{"compound": "Si5Ge3O16", "space_group": "P1", "method": "rigid-ion Morse (force field)", "conventional cell volume [Å³]": 299.4, "number of formula units Z": 1}
{"compound": "Sn2NiLaGe", "space_group": "I4mm", "method": "WC", "conventional cell volume [Å³]": 216.7, "number of formula units Z": 2}
{"compound": "Sc6Ge2Te3Se", "space_group": "C2/m", "method": "DFT (r2SCAN)", "conventional cell volume [Å³]": 556.3, "number of formula units Z": 2, "volume per atom [Å³]": 23.18}
{"compound": "Pb2CaBa3O9", "space_group": "P-3m1", "method": "DFT (PBEsol)", "conventional cell volume (Z = 1) [Å³]": 239.8}
{"compound": "Sc2YN3", "space_group": "P4/mmm", "method": "BLYP", "conventional cell volume (12 atoms) [Å³]": 157.6}
{"compound": "V", "space_group": "Im-3m", "method": "EAM (force field)", "conventional cell volume (2 atoms) [Å³]": 27.82, "volume per atom [Å³]": 13.91}
{"compound": "Bi3Al3K2CsH3", "space_group": "R3", "method": "hybrid DFT (HSE06)", "conventional cell volume (hexagonal axes, Z = 3) [Å³]": 1007}
{"compound": "Ni2Se", "space_group": "Fm-3m", "method": "DFT (PBE)", "conventional cell volume [Å³]": 169.8, "number of atoms in the cell": 12}
{"compound": "WNbO4", "space_group": "I-4m2", "method": "rev-vdW-DF2", "conventional cell volume (Z = 2) [Å³]": 135.6}
{"compound": "MoTaC2", "space_group": "P-6m2", "method": "DFT (r2SCAN)", "conventional cell volume [Å³]": 43.73, "number of formula units Z": 1, "volume per atom [Å³]": 10.93}
{"compound": "B3ScAl2N6", "space_group": "P31m", "method": "PET-MAD-S 1.6 (machine-learned potential)", "conventional cell volume [Å³]": 105.8, "number of atoms in the cell": 12}
{"compound": "Nb2KSe4", "space_group": "Pmm2", "method": "r2SCAN+rVV10", "conventional cell volume [Å³]": 353.9, "number of atoms in the cell": 14}
{"compound": "Ba2GeS4", "space_group": "Pnma", "method": "DFT (r2SCAN)", "conventional cell volume (Z = 4) [Å³]": 771.1}
{"compound": "In2B2N3As", "space_group": "R3m", "method": "DFT (r2SCAN)", "conventional cell volume (hexagonal axes, 24 atoms) [Å³]": 310.0, "volume per atom [Å³]": 12.91}
{"compound": "AlHg2CuS4", "space_group": "I-4", "method": "hybrid DFT (HSE06)", "conventional cell volume [Å³]": 351.5, "number of formula units Z": 2}
{"compound": "CdAg2GeTe4", "space_group": "I-42m", "method": "DFT (r2SCAN)", "conventional cell volume (16 atoms) [Å³]": 516.2}